{"compound": "anatase-type ZrO2", "method": "GGA-PBEsol", "unit cell volume (12 atoms) [Å³]": 169.2, "volume per atom [Å³]": 14.10}
{"compound": "Ti2HfN3", "space_group": "C2/m", "method": "SevenNet-l3i5 (machine-learned potential)", "unit cell volume [Å³]": 124.1, "number of formula units Z": 2}
{"compound": "BiBaLi", "space_group": "P63/mmc", "method": "GGA-PBE", "unit cell volume (Z = 2) [Å³]": 202.7}
{"compound": "AuAg3Te2", "space_group": "P-1", "method": "r2SCAN+rVV10", "unit cell volume (12 atoms) [Å³]": 278.9, "volume per atom [Å³]": 23.24}
{"compound": "NaBa3Pu2O9", "space_group": "Cm", "method": "r2SCAN meta-GGA", "unit cell volume (30 atoms) [Å³]": 483.0}
{"compound": "CuNaTe", "space_group": "F-43m", "method": "r2SCAN+rVV10", "unit cell volume [Å³]": 255.2, "number of formula units Z": 4}
{"compound": "CoTa", "space_group": "R-3m", "method": "HISS", "remark": "doubtful: it relaxed to a cell whose proportions differ from the given one's by over 8%", "unit cell volume (hexagonal axes, 6 atoms) [Å³]": 93.55}
{"compound": "Ga4Al3NP6", "space_group": "R3m", "method": "r2SCAN meta-GGA", "unit cell volume (hexagonal axes) [Å³]": 793.2, "number of atoms in the cell": 42}
{"compound": "AsF5", "space_group": "I4/m", "method": "SevenNet-0+D3(BJ) (machine-learned potential)", "unit cell volume [Å³]": 167.0, "number of atoms in the cell": 12, "volume per atom [Å³]": 13.92}
{"compound": "CsRbK2O4", "space_group": "C2", "method": "SCAN", "unit cell volume [Å³]": 343.8, "number of formula units Z": 2, "volume per atom [Å³]": 21.49}
{"compound": "CuGePSe", "space_group": "R3m", "method": "GGA-PBEsol", "unit cell volume (hexagonal axes, 12 atoms) [Å³]": 242.9}
{"compound": "Cs2SnBrCl3I2", "space_group": "Cm", "method": "r2SCAN meta-GGA", "unit cell volume [Å³]": 1372, "number of formula units Z": 4}